Computed values

compound, symmetry, theory, result
BaPdPu₂S₄, Cmcm, DFT-r2SCAN, sulfur 3p occupation number per atom 4.7
AgCu₂SiSe₄, I4̄2m, DFT-r2SCAN, silver 4d occupation number per atom 9.8; centroid of the occupied Ag 4d PDOS (EF = 0) -3.65 eV; copper 3d occupation number per atom 9.7; centroid of the occupied Cu 3d PDOS (EF = 0) -2.00 eV; silicon 3p occupation number per atom 2.3; selenium 4p occupation number per atom 4.7
Ti6TaNb2, Ibam, DFT-r2SCAN, titanium 3d occupation number per atom 2.9; centroid of the occupied Ti 3d PDOS (EF = 0) -1.47 eV; tantalum 5d occupation number per atom 4.1; centroid of the occupied Ta 5d PDOS (EF = 0) -1.84 eV; niobium 4d occupation number per atom 4.4; centroid of the occupied Nb 4d PDOS (EF = 0) -1.86 eV
Ru₂Si, Cm, DFT-r2SCAN, ruthenium 4d occupation number per atom 7.3; centroid of the occupied Ru 4d PDOS (EF = 0) -3.05 eV; silicon 3p occupation number per atom 2.6; centroid of the occupied Si 3p PDOS (EF = 0) -4.65 eV
BaAg₂ZnF₆, P2₁/c, DFT-r2SCAN, silver 4d occupation number per atom 9.9; Ag 4d-band center vs. VBM (occupied states) -0.93 eV; barium 5p occupation number per atom 5.9; Ba 5p-band center vs. VBM (occupied states) -10.73 eV; zinc 3d occupation number per atom 10; Zn 3d-band center vs. VBM (occupied states) -3.77 eV
CrMoSiO6, P42nm, r²SCAN+U, oxygen 2p occupation number per atom 5.0; O 2p-band center vs. VBM (occupied states) -3.92 eV
C₁₆H₂₈Cl₂N₄PdS₂, P1̄, r²SCAN+rVV10, carbon 2p occupation number per atom 3.0; C 2p-band center vs. VBM (occupied states) -5.27 eV; sulfur 3p occupation number per atom 4.1; S 3p-band center vs. VBM (occupied states) -2.16 eV; chlorine 3p occupation number per atom 5.5; Cl 3p-band center vs. VBM (occupied states) -1.90 eV
Mn₂NiSb₆, P3̄1m, DFT-r2SCAN, manganese 3d occupation number per atom 5.6; centroid of the occupied Mn 3d PDOS (EF = 0) -3.00 eV; nickel 3d occupation number per atom 8.9; centroid of the occupied Ni 3d PDOS (EF = 0) -2.21 eV; antimony 5s occupation number per atom 1.8; centroid of the occupied Sb 5s PDOS (EF = 0) -9.33 eV
Hf2Al3, Fdd2, DFT-r2SCAN, hafnium 5d occupation number per atom 3.2; centroid of the occupied Hf 5d PDOS (EF = 0) -1.73 eV; aluminum 3p occupation number per atom 2.2; centroid of the occupied Al 3p PDOS (EF = 0) -3.14 eV
Y3Mg2C, Cmmm, DFT-r2SCAN, yttrium 4d occupation number per atom 2.1; centroid of the occupied Y 4d PDOS (EF = 0) -1.45 eV; carbon 2p occupation number per atom 3.4; centroid of the occupied C 2p PDOS (EF = 0) -1.98 eV
Ba₃Sr₂Mg, Cmmm, DFT-r2SCAN, barium 5p occupation number per atom 6.0; centroid of the occupied Ba 5p PDOS (EF = 0) -14.55 eV
C₃₀H₃₈N₄O₆S₂, P1̄, r²SCAN+rVV10, nitrogen 2p occupation number per atom 3.7; N 2p-band center vs. VBM (occupied states) -6.45 eV; sulfur 3p occupation number per atom 1.4; S 3p-band center vs. VBM (occupied states) -7.12 eV